DFT results

tetragonal Y₄Sb₂Te [I4̄2d] was studied in r2SCAN+rVV10, where its main component V_zz of the EFG tensor at Te equals 8.75 ×10²¹ V/m² and its asymmetry parameter η of the Te EFG tensor equals 0.00. Within r2SCAN with HSE06 band edges, a fluorine substitutional on oxygen (FO) in dolomite-type MgSnB₂O₆ is found to have a (1+/0) level relative to the valence band maximum of 4.61 eV, a donor ionization energy (1+/0) of 1.23 eV, an acceptor ionization energy (0/1−) of 4.67 eV and a (0/1−) level's depth below the conduction band minimum of 1.18 eV.